## LiCaFeAs2 [P4/nmm]
DFT-r2SCAN results
density: 4.64 g/cm³
decomposition energy ΔEd (compound minus competing phases): 70 meV atom⁻¹
cohesive energy: 3.56 eV atom⁻¹
DOS at EF: 0.17 per eV per atom

## CrB2 [R-3m], no spin
DFT-r2SCAN results
density: 5.26 g/cm³
cohesive energy: 5.63 eV atom⁻¹
DOS at EF: 0.356 per eV per atom
experimental value: CrB2 (P6/mmm): density = 5.2 g/cm³ (theoretical density)

## WTeBr4 [I4, no. 79]
r2SCAN+rVV10 results
density: 5.32 g/cm³
cohesive energy: 3.19 eV atom⁻¹

## NiNa2O2 [Cmc2_1, no. 36]
r2SCAN+rVV10 results
density: 3.95 g/cm³
decomposition energy ΔEd (compound minus competing phases): -60 meV atom⁻¹
cohesive energy: 3.98 eV atom⁻¹